r2SCAN gives Al6CuCa (P4/mmm) a real part of the dielectric function at 633 nm of 8.7 and an imaginary part of the dielectric function at 633 nm of 27.
r2SCAN+rVV10 predicts that Na2HfSnTe4 (P2/m) has a real part of the dielectric function at 633 nm of 5.0 and an imaginary part of the dielectric function at 633 nm of 6.1.
r2SCAN predicts that Zn2AuLaGe (Imm2) has a real part of the dielectric function at 633 nm of 1.9 and an imaginary part of the dielectric function at 633 nm of 18.
r2SCAN predicts that Au6GaSi (P-1) has a real part of the dielectric function at 633 nm of -20 and an imaginary part of the dielectric function at 633 nm of 21.
r2SCAN gives RhNiTiHf (F-43m) a real part of the dielectric function at 633 nm of -0.49 and an imaginary part of the dielectric function at 633 nm of 7.2.
r2SCAN predicts that IrY4Ge8 (Pmm2) has a real part of the dielectric function at 633 nm of 0.45 and an imaginary part of the dielectric function at 633 nm of 14.
r2SCAN predicts that AlCuHf (P-62m) has a real part of the dielectric function at 633 nm of 2.9 and an imaginary part of the dielectric function at 633 nm of 22.
r2SCAN gives Pd2AgSe4 (Fd-3m) a real part of the dielectric function at 633 nm of 0.54 and an imaginary part of the dielectric function at 633 nm of 19.